Computed values

formula & symmetry & case & functional & third- to second-order force ratio F3/F2 in percent at classical thermal displacements & percentage of the inverse lifetime of heat-carrying phonons due to four-phonon collisions & percentage of lattice thermal conductivity from wave-like tunnelling \\
\hline
SnW₂O₈ & P2/c & absolute temperature 600 K & r2SCAN meta-GGA & 18 & 8 & 11 \\
Ge₂TeS₂ & Cc & absolute temperature 300 K & r²SCAN+rVV10 & 18 & 22 & 14 \\
HgSbP & P3m1 & at 300 K & r²SCAN+rVV10 & 25 & 19 & 6 \\
CuFeAlO₄ & P4₁22 & absolute temperature 300 K & r²SCAN+U & 16 & 5 & 20 \\
AlB₁₂C₂ & Cm & absolute temperature 600 K & r2SCAN meta-GGA & 17 & 5 & 5 \\
CrMoSiO₆ & P4₂nm & absolute temperature 600 K & r²SCAN+U & 16 & 4 & 5 \\
lithium cuprate (Li₂CuO₂) & Immm & absolute temperature 300 K & r2SCAN meta-GGA & 20 & 6 & 1 \\
wolframite-type scandium tantalate & - & absolute temperature 300 K & r2SCAN meta-GGA & 14 & 3 & 4 \\